Calculations on BaZnF$_5$ (Immm, #71) with DFT (r2SCAN) (remark: has imaginary modes) yield a minimum phonon frequency (negative if imaginary) of -80 cm⁻¹. With DFT (r2SCAN), we obtain for Fe$_4$CoB$_2$P (I4/mcm, #140) (remark: has imaginary modes) a minimum phonon frequency (negative if imaginary) of -47 cm⁻¹ and a highest phonon frequency ω$_{max}$ of 643 cm⁻¹. Calculations on AgPdP2O7 (C2) with DFT (r2SCAN) (remark: has imaginary modes) yield a minimum phonon frequency (negative if imaginary) of -86 cm⁻¹. Calculations on NaZnZr$_2$F$_{11}$ (C2/m, #12) with DFT (r2SCAN) (remark: has imaginary modes) yield a minimum phonon frequency (negative if imaginary) of -69 cm⁻¹, a highest phonon frequency ω$_{max}$ of 675 cm⁻¹ and a maximum ω$_{LO}$(Γ) of 675 cm⁻¹. With DFT (r2SCAN), we obtain for Ge2Ta2O7 (Cmc21) (remark: has imaginary modes) a minimum phonon frequency (negative if imaginary) of -184 cm⁻¹ and a highest phonon frequency ω$_{max}$ of 923 cm⁻¹. Calculations on BiOS (I4/mmm, #139) with r2SCAN+rVV10 (remark: has imaginary modes) yield a minimum phonon frequency (negative if imaginary) of -14 cm⁻¹ and a highest phonon frequency ω$_{max}$ of 532 cm⁻¹. Calculations on LaFe12O19 (P63/mmc) with r2SCAN+U (remark: has imaginary modes) yield a minimum phonon frequency (negative if imaginary) of -62 cm⁻¹ and a highest phonon frequency ω$_{max}$ of 729 cm⁻¹. Calculations on Ca3SnF2 (Cmcm) with DFT (r2SCAN) (remark: has imaginary modes) yield a minimum phonon frequency (negative if imaginary) of -14 cm⁻¹ and a highest phonon frequency ω$_{max}$ of 407 cm⁻¹. With r2SCAN+U, we obtain for Ag$_2$CrO$_2$(PO$_4$) (C2/m, #12) (remark: has imaginary modes) a minimum phonon frequency (negative if imaginary) of -15 cm⁻¹, a highest phonon frequency ω$_{max}$ of 1098 cm⁻¹ and a maximum ω$_{LO}$(Γ) of 1081 cm⁻¹. With r2SCAN+U, we obtain for Co$_2$FeF$_8$ (Fmm2, #42) (remark: has imaginary modes) a minimum phonon frequency (negative if imaginary) of -53 cm⁻¹, a highest phonon frequency ω$_{max}$ of 616 cm⁻¹ and a maximum ω$_{LO}$(Γ) of 616 cm⁻¹. Calculations on BaRhV$_2$O$_8$ (P$\bar{3}$, #147) with DFT (r2SCAN) (remark: has imaginary modes) yield a minimum phonon frequency (negative if imaginary) of -49 cm⁻¹. Calculations on Cu$_2$VO$_5$ (Pnnm, #58) with DFT (r2SCAN) (remark: has imaginary modes) yield a minimum phonon frequency (negative if imaginary) of -109 cm⁻¹ and a highest phonon frequency ω$_{max}$ of 905 cm⁻¹. With DFT (r2SCAN), we obtain for Ca$_3$Hf$_3$MoN$_8$ (R$\bar{3}$m, #166) (remark: has imaginary modes) a minimum phonon frequency (negative if imaginary) of -216 cm⁻¹ and a highest phonon frequency ω$_{max}$ of 669 cm⁻¹. With DFT (r2SCAN), we obtain for Ba$_2$CaMg$_3$F$_{12}$ (R$\bar{3}$m, #166) (remark: has imaginary modes) a minimum phonon frequency (negative if imaginary) of -94 cm⁻¹, a highest phonon frequency ω$_{max}$ of 609 cm⁻¹ and a maximum ω$_{LO}$(Γ) of 608 cm⁻¹. With r2SCAN+rVV10, we obtain for TaS5 (P21/m) (remark: has imaginary modes) a minimum phonon frequency (negative if imaginary) of -86 cm⁻¹ and a highest phonon frequency ω$_{max}$ of 533 cm⁻¹. Calculations on Ag$_2$InF$_6$ (P2$_1$/c, #14) with DFT (r2SCAN) (remark: has imaginary modes) yield a minimum phonon frequency (negative if imaginary) of -35 cm⁻¹. Calculations on Ca2BiIrO6 (P21/c) with DFT (r2SCAN) (remark: has imaginary modes) yield a minimum phonon frequency (negative if imaginary) of -215 cm⁻¹. With r2SCAN+U, we obtain for MnNbMoO6 (P42nm) (remark: has imaginary modes) a minimum phonon frequency (negative if imaginary) of -29 cm⁻¹ and a highest phonon frequency ω$_{max}$ of 826 cm⁻¹. Calculations on Tl$_2$CaO$_4$ (Cmcm, #63) with DFT (r2SCAN) (remark: has imaginary modes) yield a minimum phonon frequency (negative if imaginary) of -47 cm⁻¹, a highest phonon frequency ω$_{max}$ of 569 cm⁻¹ and a maximum ω$_{LO}$(Γ) of 569 cm⁻¹. Calculations on AgSnAsS$_4$ (Imma, #74) with DFT (r2SCAN) (remark: has imaginary modes) yield a minimum phonon frequency (negative if imaginary) of -108 cm⁻¹ and a highest phonon frequency ω$_{max}$ of 340 cm⁻¹. With DFT (r2SCAN), we obtain for Cu3Au-type Ni$_3$Pt (remark: has imaginary modes) a minimum phonon frequency (negative if imaginary) of -119 cm⁻¹ and a highest phonon frequency ω$_{max}$ of 276 cm⁻¹. With DFT (r2SCAN), we obtain for BiScO$_3$ (C2/m, #12) (remark: has imaginary modes) a minimum phonon frequency (negative if imaginary) of -44 cm⁻¹, a highest phonon frequency ω$_{max}$ of 642 cm⁻¹ and a maximum ω$_{LO}$(Γ) of 632 cm⁻¹. Calculations on SrGdF5 (C2/c) with DFT (r2SCAN) (remark: has imaginary modes) yield a minimum phonon frequency (negative if imaginary) of -29 cm⁻¹, a highest phonon frequency ω$_{max}$ of 482 cm⁻¹ and a maximum ω$_{LO}$(Γ) of 479 cm⁻¹. Calculations on AgHgSbSe$_2$ (P2$_1$/m, #11) with r2SCAN+rVV10 (remark: has imaginary modes) yield a minimum phonon frequency (negative if imaginary) of -68 cm⁻¹, a highest phonon frequency ω$_{max}$ of 221 cm⁻¹ and a maximum ω$_{LO}$(Γ) of 220 cm⁻¹.